Simulation summary

Hf2AlGa5 (Cmmm) / PBEsol / volume: 16.5 Å³ per atom
Sc6As5S (C2/m) / r²SCAN / interband ε2 (3 eV): 11 / interband ε2 (5 eV): 8.4
NaLi2HgF8 (P2/m) / r²SCAN / quadrupole coupling size (Li): 0.074 MHz / highest NQR line (Li): 0.037 MHz
Rb3K2OsO6 (C2/m) / r2SCAN shifted to the HSE06 gap / calculated onset above band gap: 0.05 eV / onset of direct absorption at 10 per μm: 1.44 eV / direct absorption at 589 nm: 0.00 per μm / efficiency of an ideal solar cell 0.5 μm thick by direct absorption: 13.9 %
rock-salt LaP / r2SCAN+rVV10 / mean phonon frequency (La): 112 cm-1 / mean phonon frequency (P): 216 cm-1
YAgTe2 (R-3m) / r2SCAN shifted to the HSE06 gap+SOC / refractive index at long wavelengths: 2.55 / electronic permittivity: 6.50 / refractive index at 589 nm: 2.92 / birefringence at long wavelengths: 0.219 / birefringence at 589 nm: 0.264 / onset of direct absorption at 1 per μm: 2.35 eV
melt-quenched amorphous O71.43Nb28.57, S dopant on an O site, site-averaged / HSE06 (remark: this method failed its lab check; a learned potential made the glass) / transition level above valence band (+2/+1): 3.35 eV / transition level below conduction band (+2/+1): 0.96 eV / transition level above valence band (+1/0): 1.97 eV / transition level below conduction band (+1/0): 2.34 eV / transition level above valence band (0/-1): 4.05 eV / transition level below conduction band (0/-1): 0.26 eV
2H epsilon-GaSe, Ga vacancy, Wyckoff position 2g (0, 0, 0.08), chemical potential limit giving the lowest defect formation energy / r2SCAN+rVV10 with HSE06 band edges (remark: further charges may be stable) / formation energy with Fermi level in mid gap: 1.55 eV